DFT (r2SCAN) gives Ba1 In2 Tl2 [I4/mmm] a formation energy from the elements of -0.41 eV per atom.